Calculations on SrTaP$_{2}$O$_{8}$ in No. 12 ((001) in-plane biaxial strain of +2%) with PET-OMAD-S (machine-learned potential) yield a lowest optical phonon frequency at Γ (imaginary shown as negative) of 55.66 1/cm. With r²SCAN, we obtain for PbBiSbB$_{2}$O$_{7}$ in No. 146 a m$_{e}$* of 0.60 m_e. With r²SCAN, we obtain for Zr4Ta2Al3C3 in C2/c a mean atomic volume of 16.1 Å3/atom. With r²SCAN, we obtain for hole self-trapping in orthorhombic Ca$_{3}$AsN (remark: no self-trapped carrier was found) a trapping energy of 0.00 eV. Calculations on MoPt$_{3}$Ni in No. 15 with PET-OMat-S (machine-learned potential) yield a lowest optical phonon frequency at Γ (imaginary shown as negative) of 63.35 1/cm. With r2SCAN+rVV10, we obtain for amorphous Ge$_{40}$S$_{35}$As$_{25}$ (remark: a learned potential made the glass; this method failed its lab check; its conductivities tend to be low) an AF thermal conductivity at 600 K of 0.248 W/(m K). Calculations on S on the F site (S$_{F}$) in CsHgFCl$_{2}$ in No. 11 (1 out of 6) with r2SCAN-L yield a calculated energy of the lowest unoccupied state relative to the highest occupied state of 1.080 eV. With r²SCAN, we obtain for a C–vacancy defect pair (C$_{Si}$–V$_{Si}$) in zinc-blende SiGe in No. 216 (atomically ordered alloy) (remark: C_Si–v_Si(0) can rearrange into a lower defect; C_Si–v_Si can rearrange into a lower defect) a charge-state transition level (+/0) referenced to the VBM of 0.03 eV and a charge-state transition level (0/-) referenced to the VBM of 0.20 eV.